First-principles data

1. Ga3Ir2La3 [C2/m]: DFT-r2SCAN minimum Ir–Ga interatomic distance 2.49 angstrom, minimum La–Ir interatomic distance 2.74 angstrom, minimum La–Ga interatomic distance 3.22 angstrom, smallest gallium–gallium separation d_min 3.41 angstrom